First-principles data

Task: estimate the HSE result for free carriers (electrons) in Dy2O2(CN2) (space group No. 164).
Answer: maximum PF/τ at 600 K with a Seebeck coefficient of at least 100 μV/K in magnitude 11 ×10¹⁰ W/(m K² s)

Task: estimate the r²SCAN + spin-orbit coupling result for free carriers (electrons) in Ba2Bi2S5 (space group No. 12) (remark: The undoped crystal's own electrons and holes change the coefficient by 10 μV/K or more up to 10¹⁸ per cm³ at 900 K, and the second set's often at heavier doping and lower temperature too. Those values hang on the gap, and on giving electrons and holes the same relaxation time. r2SCAN usually makes a gap too narrow. HSE06 gives these bands a gap of 1.28 eV).
Answer: maximum PF/τ at 300 K with a Seebeck coefficient of at least 100 μV/K in magnitude 8.9 ×10¹⁰ W/(m K² s)

Q: What does HSE06 + spin-orbit coupling give for electrons in Ag2HgGeTe2S2 (space group Fmm2)?
A: The (PF/τ)_max (300 K) is 2.3 ×10¹⁰ W/(m K² s), the (PF/τ)_max (600 K) is 9.5 ×10¹⁰ W/(m K² s) and the (PF/τ)_max (900 K) is 20 ×10¹⁰ W/(m K² s).

Q: What does r²SCAN + spin-orbit coupling give for holes in SrYAgSeS2 (space group Cmcm)?
A: The maximum PF/τ at 300 K with a Seebeck coefficient of at least 100 μV/K in magnitude is 9.3 ×10¹⁰ W/(m K² s).

Task: estimate the r²SCAN + spin-orbit coupling result for holes in MgCdSe2 (space group P-4m2).
Answer: (PF/τ)_max (300 K) 9.0 ×10¹⁰ W/(m K² s), (PF/τ)_max (600 K) 31 ×10¹⁰ W/(m K² s) and (PF/τ)_max (900 K) 57 ×10¹⁰ W/(m K² s)

Q: What does r²SCAN + spin-orbit coupling give for free carriers (electrons) in digallium pentatelluride (Ga2Te5) (space group No. 87) (remark: The undoped crystal's own electrons and holes change the coefficient by 10 μV/K or more up to 10¹⁸ per cm³ at 900 K, and the second set's often at heavier doping and lower temperature too. Those values hang on the gap, and on giving electrons and holes the same relaxation time. r2SCAN usually makes a gap too narrow. HSE06 gives these bands a gap of 1.44 eV)?
A: The (PF/τ)_max (300 K) is 15 ×10¹⁰ W/(m K² s), the (PF/τ)_max (600 K) is 45 ×10¹⁰ W/(m K² s) and the (PF/τ)_max (900 K) is 72 ×10¹⁰ W/(m K² s).

Task: estimate the HSE06 + spin-orbit coupling result for positive charge carriers (holes) in BaSr2(PO4)2 (space group No. 166).
Answer: (PF/τ)_max (300 K) 22 ×10¹⁰ W/(m K² s), (PF/τ)_max (600 K) 25 ×10¹⁰ W/(m K² s) and (PF/τ)_max (900 K) 25 ×10¹⁰ W/(m K² s)

Task: estimate the HSE06 + spin-orbit coupling result for holes in Ba2CaB6O12 (space group R-3).
Answer: (PF/τ)_max (300 K) 17 ×10¹⁰ W/(m K² s), (PF/τ)_max (600 K) 18 ×10¹⁰ W/(m K² s) and (PF/τ)_max (900 K) 18 ×10¹⁰ W/(m K² s)

Q: What does HSE06 + spin-orbit coupling give for free carriers (electrons) in SrCuAs (space group No. 194)?
A: The (PF/τ)_max (300 K) is 18 ×10¹⁰ W/(m K² s), the (PF/τ)_max (600 K) is 43 ×10¹⁰ W/(m K² s) and the (PF/τ)_max (900 K) is 80 ×10¹⁰ W/(m K² s).

Task: estimate the r²SCAN + spin-orbit coupling result for holes in Ge8Se7S (space group P-1) (remark: The undoped crystal's own electrons and holes change the coefficient by 10 μV/K or more up to 10¹⁸ per cm³ at 900 K, and the second set's often at heavier doping and lower temperature too. Those values hang on the gap, and on giving electrons and holes the same relaxation time. r2SCAN usually makes a gap too narrow. HSE06 gives these bands a gap of 1.39 eV).
Answer: maximum PF/τ at 300 K with a Seebeck coefficient of at least 100 μV/K in magnitude 9.0 ×10¹⁰ W/(m K² s)

Task: estimate the r²SCAN + spin-orbit coupling result for free carriers (electrons) in cesium hexachlorogermanate (Cs2GeCl6) (space group No. 225).
Answer: (PF/τ)_max (300 K) 3.1 ×10¹⁰ W/(m K² s), (PF/τ)_max (600 K) 8.3 ×10¹⁰ W/(m K² s) and (PF/τ)_max (900 K) 14 ×10¹⁰ W/(m K² s)

Q: What does r²SCAN + spin-orbit coupling give for positive charge carriers (holes) in CaIrIn4 (space group No. 51) (remark: The undoped crystal's own electrons and holes change the coefficient by 10 μV/K or more up to 10²¹ per cm³ at 300 K, up to 10²¹ at 600 K and up to 10²¹ at 900 K, and the second set's often at heavier doping and lower temperature too. Those values, of which some even have their sign reversed, hang on the overlap, and on giving electrons and holes the same relaxation time. HSE06 gives these bands no gap)?
A: The (PF/τ)_max (300 K) is 0.0028 ×10¹⁰ W/(m K² s), the (PF/τ)_max (600 K) is 0.056 ×10¹⁰ W/(m K² s) and the (PF/τ)_max (900 K) is 0.17 ×10¹⁰ W/(m K² s).

Q: What does r²SCAN + spin-orbit coupling give for positive charge carriers (holes) in HgZn3S4 (space group No. 31)?
A: The maximum PF/τ at 300 K with a Seebeck coefficient of at least 100 μV/K in magnitude is 8.6 ×10¹⁰ W/(m K² s).

Task: estimate the r²SCAN + spin-orbit coupling result for positive charge carriers (holes) in CaBiCuS3 (space group No. 11) (remark: The undoped crystal's own electrons and holes change the coefficient by 10 μV/K or more up to 10¹⁹ per cm³ at 600 K and up to 10²⁰ at 900 K, and the second set's often at heavier doping and lower temperature too. Those values, of which some even have their sign reversed, hang on the gap, and on giving electrons and holes the same relaxation time. r2SCAN usually makes a gap too narrow. HSE06 gives these bands a gap of 1.22 eV).
Answer: (PF/τ)_max (300 K) 13 ×10¹⁰ W/(m K² s), (PF/τ)_max (600 K) 15 ×10¹⁰ W/(m K² s) and (PF/τ)_max (900 K) 16 ×10¹⁰ W/(m K² s)

Q: What does HSE06 + spin-orbit coupling give for free carriers (electrons) in SnTaNbO6 (space group No. 8)?
A: The (PF/τ)_max (300 K) is 6.6 ×10¹⁰ W/(m K² s), the (PF/τ)_max (600 K) is 16 ×10¹⁰ W/(m K² s) and the (PF/τ)_max (900 K) is 23 ×10¹⁰ W/(m K² s).

Task: estimate the r²SCAN + spin-orbit coupling result for positive charge carriers (holes) in alpha-potassium bifluoride (remark: The holes are so heavy that they may hop rather than move in bands, which the calculation assumes).
Answer: (PF/τ)_max (300 K) 25 ×10¹⁰ W/(m K² s), (PF/τ)_max (600 K) 30 ×10¹⁰ W/(m K² s) and (PF/τ)_max (900 K) 26 ×10¹⁰ W/(m K² s)

Task: estimate the r²SCAN + spin-orbit coupling result for positive charge carriers (holes) in Li4Ca(BO3)2 (space group No. 58) (remark: The holes are so heavy that they may hop rather than move in bands, which the calculation assumes).
Answer: (PF/τ)_max (300 K) 12 ×10¹⁰ W/(m K² s), (PF/τ)_max (600 K) 14 ×10¹⁰ W/(m K² s) and (PF/τ)_max (900 K) 15 ×10¹⁰ W/(m K² s)

Task: estimate the r²SCAN + spin-orbit coupling result for free carriers (electrons) in InRhO3 (space group No. 62) (remark: The undoped crystal's own electrons and holes change the coefficient by 10 μV/K or more up to 10¹⁹ per cm³ at 900 K, and the second set's often at heavier doping and lower temperature too. Those values hang on the gap, and on giving electrons and holes the same relaxation time. r2SCAN usually makes a gap too narrow. HSE06 gives these bands a gap of 2.17 eV).
Answer: (PF/τ)_max (300 K) 22 ×10¹⁰ W/(m K² s), (PF/τ)_max (600 K) 48 ×10¹⁰ W/(m K² s) and (PF/τ)_max (900 K) 68 ×10¹⁰ W/(m K² s)

Q: What does r²SCAN + spin-orbit coupling give for free carriers (electrons) in SrAl2O(BO3)2 (space group No. 167)?
A: The (PF/τ)_max (300 K) is 3.1 ×10¹⁰ W/(m K² s), the (PF/τ)_max (600 K) is 7.9 ×10¹⁰ W/(m K² s) and the (PF/τ)_max (900 K) is 14 ×10¹⁰ W/(m K² s).

Q: What does HSE06 + spin-orbit coupling give for positive charge carriers (holes) in BaCaGe (space group No. 62)?
A: The (PF/τ)_max (300 K) is 9.6 ×10¹⁰ W/(m K² s), the (PF/τ)_max (600 K) is 20 ×10¹⁰ W/(m K² s) and the (PF/τ)_max (900 K) is 29 ×10¹⁰ W/(m K² s).

Q: What does HSE06 + spin-orbit coupling give for positive charge carriers (holes) in ZnBe3O4 (space group No. 121)?
A: The (PF/τ)_max (300 K) is 18 ×10¹⁰ W/(m K² s), the (PF/τ)_max (600 K) is 52 ×10¹⁰ W/(m K² s) and the (PF/τ)_max (900 K) is 73 ×10¹⁰ W/(m K² s).

Q: What does r²SCAN + spin-orbit coupling give for positive charge carriers (holes) in AuTe2Cl (space group No. 63) (remark: The undoped crystal's own electrons and holes change the coefficient by 10 μV/K or more up to 10²⁰ per cm³ at 300 K, up to 10²⁰ at 600 K and up to 10²⁰ at 900 K, and the second set's often at heavier doping and lower temperature too. Those values, of which some even have their sign reversed, hang on the overlap, and on giving electrons and holes the same relaxation time. r2SCAN can close a real gap. HSE06 gives these bands no gap)?
A: The (PF/τ)_max (600 K) is 7.3 ×10¹⁰ W/(m K² s) and the (PF/τ)_max (900 K) is 14 ×10¹⁰ W/(m K² s).

Q: What does r²SCAN + spin-orbit coupling give for free carriers (electrons) in Zr3GeO8 (space group No. 121)?
A: The (PF/τ)_max (300 K) is 23 ×10¹⁰ W/(m K² s), the (PF/τ)_max (600 K) is 41 ×10¹⁰ W/(m K² s) and the (PF/τ)_max (900 K) is 46 ×10¹⁰ W/(m K² s).

Q: What does r²SCAN + spin-orbit coupling give for electrons in SrNbO2N (space group Ima2) (remark: The undoped crystal's own electrons and holes change the coefficient by 10 μV/K or more up to 10¹⁸ per cm³ at 900 K, and the second set's often at heavier doping and lower temperature too. Those values hang on the gap, and on giving electrons and holes the same relaxation time. r2SCAN usually makes a gap too narrow. HSE06 gives these bands a gap of 1.37 eV)?
A: The (PF/τ)_max (300 K) is 9.6 ×10¹⁰ W/(m K² s), the (PF/τ)_max (600 K) is 24 ×10¹⁰ W/(m K² s) and the (PF/τ)_max (900 K) is 49 ×10¹⁰ W/(m K² s).

Task: estimate the r²SCAN + spin-orbit coupling result for positive charge carriers (holes) in orthorhombic lithium orthothiostannate.
Answer: (PF/τ)_max (300 K) 8.4 ×10¹⁰ W/(m K² s), (PF/τ)_max (600 K) 18 ×10¹⁰ W/(m K² s) and (PF/τ)_max (900 K) 23 ×10¹⁰ W/(m K² s)

Q: What does r²SCAN + spin-orbit coupling give for electrons in RbMnO4 (space group Pnma) (remark: The electrons are so heavy that they may hop rather than move in bands, which the calculation assumes)?
A: The (PF/τ)_max (300 K) is 9.3 ×10¹⁰ W/(m K² s), the (PF/τ)_max (600 K) is 11 ×10¹⁰ W/(m K² s) and the (PF/τ)_max (900 K) is 10 ×10¹⁰ W/(m K² s).

Task: estimate the HSE06 + spin-orbit coupling result for free carriers (electrons) in bismuthinite (bismuth sulfide).
Answer: (PF/τ)_max (300 K) 4.8 ×10¹⁰ W/(m K² s), (PF/τ)_max (600 K) 10 ×10¹⁰ W/(m K² s) and (PF/τ)_max (900 K) 15 ×10¹⁰ W/(m K² s)

Q: What does r²SCAN + spin-orbit coupling give for positive charge carriers (holes) in Ba3ZnON2 (space group No. 123) (remark: The undoped crystal's own electrons and holes change the coefficient by 10 μV/K or more up to 10¹⁸ per cm³ at 600 K and up to 10¹⁹ at 900 K, and the second set's often at heavier doping and lower temperature too. Those values, of which some even have their sign reversed, hang on the gap, and on giving electrons and holes the same relaxation time. r2SCAN usually makes a gap too narrow. HSE06 gives these bands a gap of 1.21 eV)?
A: The (PF/τ)_max (300 K) is 22 ×10¹⁰ W/(m K² s), the (PF/τ)_max (600 K) is 58 ×10¹⁰ W/(m K² s) and the (PF/τ)_max (900 K) is 83 ×10¹⁰ W/(m K² s).

Task: estimate the HSE result for holes in Ba2HoSbO6 (space group Fm-3m).
Answer: (PF/τ)_max (300 K) 34 ×10¹⁰ W/(m K² s), (PF/τ)_max (600 K) 59 ×10¹⁰ W/(m K² s) and (PF/τ)_max (900 K) 71 ×10¹⁰ W/(m K² s)

Task: estimate the r²SCAN + spin-orbit coupling result for positive charge carriers (holes) in Ti3O3N2 (space group No. 63).
Answer: maximum PF/τ at 600 K with a Seebeck coefficient of at least 100 μV/K in magnitude 11 ×10¹⁰ W/(m K² s)

Q: What does r²SCAN + spin-orbit coupling give for free carriers (electrons) in Sr2LaSbO6 (space group No. 14)?
A: The maximum PF/τ at 300 K with a Seebeck coefficient of at least 100 μV/K in magnitude is 7.4 ×10¹⁰ W/(m K² s).

Q: What does r²SCAN + spin-orbit coupling give for free carriers (electrons) in tetragonal barium carbide (space group No. 139)?
A: The (PF/τ)_max (300 K) is 7.4 ×10¹⁰ W/(m K² s), the (PF/τ)_max (600 K) is 21 ×10¹⁰ W/(m K² s) and the (PF/τ)_max (900 K) is 38 ×10¹⁰ W/(m K² s).